Calculated properties

AgAl3As2Se2 in P-4m2 was studied in HSE06+D3, where its cell volume V (Z = 1) equals 183.5 Å³ and its volume per atom equals 22.94 Å³.
Within r²SCAN, TbYSi2O7 in C2 is found to have a unit cell volume of 288.2 Å³ and a number of atoms in the cell of 22.
Within GFN1-xTB (tight binding), SiGe in R3m is found to have a unit-cell volume (hexagonal axes) of 692.4 Å³ and a number of formula units Z of 15.
MoV11 in Immm was studied in r²SCAN, where its cell volume (24 atoms) equals 325.2 Å³.
Within r2SCAN+D4+SOC, CaSr3S4 in Pm-3m is found to have a cell volume of 210.5 Å³ and a number of atoms in the cell of 8.
Within GGA-PBEsol, strontium pyroantimonate in Cmcm is found to have a unit cell volume of 614.1 Å³ and a number of atoms in the cell of 44.
Pu2ScTl3Se6 in C2/m was studied in r2SCAN+rVV10, where its unit-cell volume (24 atoms) equals 682.6 Å³.
Within GGA-PBEsol, Zr3P4 in R-3m is found to have a cell volume V (hexagonal axes, Z = 3) of 400.7 Å³ and a volume per atom of 19.08 Å³.
Ni27YSi26 in Pm-3m was studied in r²SCAN, where its unit cell volume equals 611.3 Å³ and its number of formula units Z equals 1.
Within GGA-PBEsol, WInN2 in P-6m2 is found to have a unit cell volume of 103.1 Å³ and a number of atoms in the cell of 8.
MoW in Cmmm was studied in LDA, where its unit-cell volume equals 61.29 Å³, its number of atoms in the cell equals 4 and its volume per atom equals 15.32 Å³.
Within r²SCAN, Zr8Ge2C7 in R-3m is found to have a volume of the unit cell (hexagonal axes, 51 atoms) of 731.3 Å³.